Computed values

Calculations on tetragonal La3Si2 (space group P4/mbm) with PBE0 yield a conventional cell volume of 282.3 Å³, a number of formula units Z of 2 and a volume per atom of 28.23 Å³.
With rev-vdW-DF2, we obtain for orthorhombic ClOSc (space group Pmmn) a volume of the unit cell (6 atoms) of 111.3 Å³.
With PET-MAD-S 1.6 (machine-learned potential), we obtain for tetragonal Hg4SSeTe2 (space group I-42m) a volume of the conventional unit cell of 505.7 Å³, a number of formula units Z of 2 and a volume per atom of 31.60 Å³.
With r²SCAN, we obtain for NbPt (space group P4/mmm) a unit cell volume of 32.30 Å³ and a number of formula units Z of 1.
Calculations on CaSnSe2 (space group Cmcm) with optB86b-vdW yield a cell volume V of 421.6 Å³ and a number of formula units Z of 4.
Calculations on rhombohedral LaN (space group R3m) with r2SCAN+D4 yield a unit-cell volume (hexagonal axes) of 111.6 Å³ and a number of atoms in the cell of 6.
With PBEsol, we obtain for CdCl2-type NiI2 (space group R-3m) a cell volume V (hexagonal axes, 9 atoms) of 245.1 Å³ and a volume per atom of 27.23 Å³.
Calculations on tetragonal TaTe2 (space group I4/mmm) with r²SCAN yield a volume of the conventional unit cell (6 atoms) of 159.4 Å³.
With PBE, we obtain for monoclinic HfLi2O3 (space group C2/c) a unit cell volume of 243.6 Å³, a number of formula units Z of 4 and a volume per atom of 10.15 Å³.
With PBEsol, we obtain for tetragonal EuIO4Sc2 (space group P4/mmm) a volume of the unit cell of 127.8 Å³ and a number of formula units Z of 1.
Calculations on tetragonal AuKLi (space group P4/nmm) with PBEsol yield a cell volume V of 158.1 Å³, a number of formula units Z of 2 and a volume per atom of 26.35 Å³.
With r²SCAN, we obtain for monoclinic I2O5 (space group Cm) a cell volume of 256.5 Å³, a number of atoms in the cell of 14 and a volume per atom of 18.32 Å³.
Calculations on cubic CGe3Sn4 (space group P-43m) with PBE yield a volume of the unit cell of 208.0 Å³ and a number of atoms in the cell of 8.
Calculations on trigonal CSi2 (space group P3m1) with PET-OMat-S (machine-learned potential) yield a volume of the unit cell of 77.33 Å³, a number of atoms in the cell of 6 and a volume per atom of 12.89 Å³.
With PBEsol, we obtain for matlockite-type ClFSr a cell volume of 115.8 Å³, a number of formula units Z of 2 and a volume per atom of 19.30 Å³.
With r2SCAN+U, we obtain for NaBaVO4 (space group P3) a conventional cell volume of 864.6 Å³ and a number of atoms in the cell of 56.